Simulation summary

Q: What does DFT (r2SCAN) give for Ge6Ni7Zr4 [Im-3m, #229]?
A: The DOS at the Fermi level is 0.72 per eV per atom.

Task: estimate the r2SCAN+rVV10 result for amorphous germanium-antimony-tellurium-selenium (8 at.% Ge, 27 at.% Sb, 8 at.% Te and 57 at.% Se) (remark: a learned potential made the glass).
Answer: electronic contribution to the dielectric constant 9.94 and zero-frequency dielectric constant 21.8

Q: What does r2SCAN with HSE06 band edges give for MoIr on O-terminated diamond(001) (remark: this method failed its lab check)?
A: The electron barrier height is 2.52 eV and the hole barrier height is 2.78 eV.

Task: estimate the DFT (PBEsol) result for a Nb-on-Sc substitution (site 2 of 3) in RhRu4Sc5 [P4/mmm, #123] (sublattice concentration 1/20).
Answer: density of states within about 0.4 eV of the Fermi energy 0.716 states/eV per atom

Task: estimate the hybrid DFT (HSE06) result for AuGe2Zr [P4/mmm, #123].
Answer: density of states within about 0.2 eV of the Fermi energy 0.308 states/eV per atom, elastic stiffness c11 142.1 GPa, elastic stiffness c12 144.8 GPa, elastic stiffness c13 90.54 GPa, elastic stiffness c33 188.0 GPa and elastic stiffness c44 35.21 GPa

Q: What does revPBE0 give for Li3RhO4 [Cmmm] (-2% biaxial strain in the (010) plane)?
A: The calculated VBM–CBM gap is 2.88 eV.

Task: estimate the r2SCAN+rVV10 result for Sr3MnAs3 [Pnma].
Answer: N_4d(E_F) of Sr in states/(eV·Sr atom) 0.11, N_3d(E_F) of Mn in states/(eV·Mn atom) 0.23, N_4s(E_F) of As in states/(eV·As atom) 0.006 and N_4p(E_F) of As in states/(eV·As atom) 0.43

Q: What does GW (G0W0@HSE06) give for Cl6Cu2InTl [R-3, #148] (under 4 GPa pressure)?
A: The calculated direct gap E_g,dir is 3.945 eV.

Q: What does DFT (r2SCAN) give for Cu5Pd6W [Cmmm, #65]?
A: The average atomic basin volume of tungsten from Bader analysis is 13.5 Å³, the average atomic basin volume of palladium from Bader analysis is 15.5 Å³ and the average atomic basin volume of copper from Bader analysis is 11.2 Å³.

Q: What does DFT (r2SCAN) give for AuCuZr2 [P4mm, #99]?
A: The nearest-neighbour bond length d(Cu–Au) is 2.80 angstrom, the nearest-neighbour bond length d(Zr–Cu) is 2.82 angstrom and the nearest-neighbour bond length d(Zr–Au) is 2.87 angstrom.

Task: estimate the DFT (r2SCAN) result for Al3IrNb2 [P63/mmc, #194].
Answer: ρ_calc 8.234 g/cm^3, mean NN distance 2.612 angstrom, lattice constant a 5.175 angstrom, c lattice constant 7.981 angstrom and average nearest-neighbor distance around Nb (CN = 16) 3.011 angstrom

Task: estimate the DFT (r2SCAN) result for As4Ni4Ta5 [I4/m, #87].
Answer: calculated VBM–CBM gap 0.00 eV

Q: What does hybrid DFT (HSE06) give for an Ag interstitial in amorphous Sc2O3 (average over sites) (remark: this method missed its lab check; a learned potential made the glass)?
A: The vertical charge transition level above the VBM, charge +3 to +2 is 2.54 eV, the vertical CTL (+3 → +2) depth from the CBM is 2.98 eV, the vertical charge transition level above the VBM, charge +2 to +1 is 2.41 eV, the vertical CTL (+2 → +1) depth from the CBM is 3.07 eV, the vertical charge transition level above the VBM, charge +1 to +2 is -0.09 eV and the vertical CTL (+1 → +2) depth from the CBM is 5.61 eV.

Q: What does DFT (LDA) give for Br2Ge [P63mc, #186]?
A: The direction-averaged hole mass m_h (harmonic mean) is 1.575 mₑ.

Q: What does DFT (r2SCAN) give for Cr2P2Sr [I4/mmm, #139]?
A: The rms vibrational amplitude of strontium along a single axis at T = 0 K is 0.044 angstrom, the rms vibrational amplitude of chromium along a single axis at T = 0 K is 0.044 angstrom and the rms vibrational amplitude of phosphorus along a single axis at T = 0 K is 0.050 angstrom.

Task: estimate the DFT (r2SCAN) result for ordered Sn0.5Ge0.5O2 [Cmmm, #65] (absolute temperature 300 K).
Answer: phonon frequency below which 50% of the heat is carried 109 cm⁻¹ and phonon frequency below which 90% of the heat is carried 249 cm⁻¹

Task: estimate the DFT (r2SCAN) result for Rh5IrGa6 [Immm].
Answer: N_4d(E_F) of Rh in states/(eV·Rh atom) 0.51, N_5d(E_F) of Ir in states/(eV·Ir atom) 0.27, N_4s(E_F) of Ga in states/(eV·Ga atom) 0.056 and N_4p(E_F) of Ga in states/(eV·Ga atom) 0.15

Task: estimate the r2SCAN+rVV10 result for amorphous Si30.3Zr6.1Al1.9O33.3N28.3 (remark: a learned potential made the glass).
Answer: mean Z*_Al 2.80 e, mean Z*_N -2.35 e, mean Z*_O -1.98 e, mean Z*_Si 3.31 e and mean Z*_Zr 4.44 e

Task: estimate the DFT (r2SCAN) result for CaIn2Mg3 [C2/m, #12].
Answer: colour parameter L* 87, CIELAB a* -1, colour coordinate b* 0.00 and C* 1

Q: What does WC give for Sr5Bi2OSe [P4/mmm]?
A: The calculated direct gap E_g,dir is 0.802 eV.

Task: estimate the DFT (r2SCAN) result for Na2Se5 [C2/m, #12].
Answer: onset of the high-absorption region (α ≥ 10/μm) 1.528 eV, R at 589 nm 44.31 %, index of refraction at 589 nm 4.223, imaginary part of the refractive index at 589 nm 1.748, index of refraction at 193 nm 1.637 and imaginary part of the refractive index at 193 nm 1.129

Q: What does TASK give for N2TiZn [I-42d, #122]?
A: The direction-averaged hole mass m_h (harmonic mean) is 0.904 mₑ.

Task: estimate the DFT (r2SCAN) result for KNb3O8 [Cmcm, #63] (absolute temperature 600 K).
Answer: lattice thermal conductivity (κ_l) along [100] 2.9 W m-1 K-1, κ_ph ∥ b 0.83 W m-1 K-1 and lattice thermal conductivity κ_l in the c direction 1.4 W m-1 K-1

Q: What does hybrid DFT (HSE06) give for the complex formed by a Ca-on-Ga substitution and a Be-on-Ga substitution in β-Ga2O3 (remark: the host may rearrange around Be_Ga–Ca_Ga(+1))?
A: The E_b (Be_Ga^• + Ca_Ga^× -> (Be_Ga–Ca_Ga)^•, positive means attraction) is 1.20 eV.

Q: What does DFT (r2SCAN) give for W2CrB2 [P4/mbm]?
A: The calculated SOC-corrected band gap is 0.00 eV.

Task: estimate the r2SCAN+rVV10 result for I6In3KNa2 [C2/m, #12].
Answer: nearest-neighbour bond length d(Na–I) 3.18 angstrom, nearest-neighbour bond length d(In–I) 3.32 angstrom and nearest-neighbour bond length d(K–I) 3.40 angstrom

Task: estimate the DFT (r2SCAN) result for Cu5GaZn7 [Imm2, #44].
Answer: principal EFG component V_zz at the Ga site 11.4 ×10²¹ V/m², electric field gradient asymmetry η at the gallium nucleus 0.04, abs(C_Q) for Ga 47.2 MHz and highest NQR transition frequency for Ga 23.6 MHz

Task: estimate the DFT (r2SCAN) result for Cd2O4Zr [Pbam, #55].
Answer: lowest q = 0 optical phonon frequency ν_opt (minus sign if imaginary) 65.22 cm⁻¹, average high-frequency dielectric constant 4.790 and isotropically averaged refractive index n(λ → ∞) 2.189

Q: What does DFT (r2SCAN) give for NiTe6Th2 [Pm, #6]?
A: The largest site-resolved magnetic moment is 0.43 μ_B, the magnetisation μ_0M is 0.00 T, the Fermi-level spin polarization magnitude is 0.00 % and the FM stabilisation energy against the most favourable competing order is -7 meV per magnetic atom.

Task: estimate the DFT (r2SCAN) result for ordered HfGe0.25Si0.75 [P21/m, #11].
Answer: shear modulus G 96 GPa and modulus of elasticity in tension 238 GPa

Q: What does r2SCAN+rVV10 give for Cr(C3H6O)2(SCN)2 [P-1]?
A: The principal EFG component V_zz at the S site is 20.0 ×10²¹ V/m², the electric field gradient asymmetry η at the sulfur nucleus is 0.12, the abs(C_Q) for S is 33.6 MHz and the highest NQR transition frequency for S is 16.9 MHz.

Task: estimate the r2SCAN, at 300 K with vibrations result for RuSbTa [F-43m, #216].
Answer: mean atomic volume at room temperature (r²SCAN, lattice vibrations included) 19.53 Å³ per atom